DFT results

## CsAsF4 (space group P21, No. 4)
DFT-r2SCAN results
remark: signs depend on the cell's orientation
piezoelectric stress constant (e34): 0.03 C m⁻²
piezoelectric stress constant (e36): -0.06 C m⁻²

## GeO (space group P212121, No. 19)
DFT-r2SCAN results
remark: signs depend on the cell's orientation
piezoelectric stress constant (e14): -0.15 C m⁻²
piezoelectric stress constant (e25): -0.48 C m⁻²
piezoelectric stress constant (e36): -0.09 C m⁻²

## Na4BeAlSi4O12Cl (space group I-4)
DFT-r2SCAN results
remark: signs depend on the cell's orientation
piezoelectric stress constant (e14): 0.18 C m⁻²
piezoelectric stress constant (e15): -0.06 C m⁻²
piezoelectric stress constant (e31): -0.12 C m⁻²
piezoelectric stress constant (e36): 0.17 C m⁻²

## CaAu2F12 (space group C2, No. 5)
r2SCAN+rVV10 and r2SCAN results
remark: signs depend on the cell's orientation
piezoelectric stress constant (e14): 0.05 C m⁻²
piezoelectric stress constant (e16): 0.08 C m⁻²
piezoelectric stress constant (e21): 0.10 C m⁻²
piezoelectric stress constant (e22): -0.12 C m⁻²
piezoelectric stress constant (e23): -0.02 C m⁻²
piezoelectric stress constant (e25): -0.07 C m⁻²

## WN2 (space group P6422)
DFT-r2SCAN results
remark: signs depend on the cell's orientation
piezoelectric stress constant (e14): 0.17 C m⁻²

## CuBe2GaS4 (space group I-42m, No. 121)
DFT-r2SCAN results
remark: signs depend on the cell's orientation
piezoelectric stress constant (e14): -0.14 C m⁻²
piezoelectric stress constant (e36): -0.04 C m⁻²

## ScIn3S6 (space group R3, No. 146)
DFT-r2SCAN results
remark: signs depend on the cell's orientation
piezoelectric stress constant (e11): -0.10 C m⁻²
piezoelectric stress constant (e14): 0.10 C m⁻²
piezoelectric stress constant (e15): 0.05 C m⁻²
piezoelectric stress constant (e22): 0.02 C m⁻²
piezoelectric stress constant (e31): 0.14 C m⁻²
piezoelectric stress constant (e33): -0.05 C m⁻²

## Cu3PSe2S2 (space group Pmn21, No. 31)
DFT-r2SCAN results
remark: signs depend on the cell's orientation
piezoelectric stress constant (e15): -0.06 C m⁻²
piezoelectric stress constant (e24): 0.03 C m⁻²
piezoelectric stress constant (e31): 0.03 C m⁻²
piezoelectric stress constant (e32): 0.07 C m⁻²
piezoelectric stress constant (e33): -0.21 C m⁻²

## Mn3SnO8 (space group P63mc, No. 186)
r2SCAN+U and HSE06 results
remark: signs depend on the cell's orientation
piezoelectric stress constant (e15): 0.22 C m⁻²
piezoelectric stress constant (e31): 0.32 C m⁻²
piezoelectric stress constant (e33): -0.19 C m⁻²

## ZnInGaSeS3 (space group P1, No. 1)
DFT-r2SCAN results
remark: signs depend on the cell's orientation
piezoelectric stress constant (e31): 0.04 C m⁻²
piezoelectric stress constant (e32): -0.07 C m⁻²
piezoelectric stress constant (e33): -0.01 C m⁻²
piezoelectric stress constant (e34): 0.02 C m⁻²
piezoelectric stress constant (e35): 0.03 C m⁻²
piezoelectric stress constant (e36): -0.22 C m⁻²

## K3Ta(O2)4 (space group I-42m)
DFT-r2SCAN results
remark: signs depend on the cell's orientation
piezoelectric stress constant (e14): -0.14 C m⁻²
piezoelectric stress constant (e36): -0.69 C m⁻²

## BaGa2O4 (space group Cmc21, No. 36)
DFT-r2SCAN results
remark: signs depend on the cell's orientation
piezoelectric stress constant (e15): -0.05 C m⁻²
piezoelectric stress constant (e24): 0.03 C m⁻²
piezoelectric stress constant (e31): 0.06 C m⁻²
piezoelectric stress constant (e32): -0.22 C m⁻²
piezoelectric stress constant (e33): 0.79 C m⁻²

## MgFeV(P2O7)2 (space group P1)
r2SCAN+U and HSE06 results
remark: signs depend on the cell's orientation
piezoelectric stress constant (e31): 0.27 C m⁻²
piezoelectric stress constant (e32): 0.13 C m⁻²
piezoelectric stress constant (e33): 0.10 C m⁻²
piezoelectric stress constant (e34): -0.10 C m⁻²
piezoelectric stress constant (e35): 0.09 C m⁻²
piezoelectric stress constant (e36): 0.01 C m⁻²

## CaAlSiH (space group P3m1, No. 156)
DFT-r2SCAN results
remark: signs depend on the cell's orientation
piezoelectric stress constant (e15): -0.14 C m⁻²
piezoelectric stress constant (e22): 0.39 C m⁻²
piezoelectric stress constant (e31): 0.01 C m⁻²
piezoelectric stress constant (e33): -1.03 C m⁻²

## NaSrAs (space group P-62m)
r2SCAN+rVV10 and r2SCAN results
remark: signs depend on the cell's orientation
piezoelectric stress constant (e11): -0.10 C m⁻²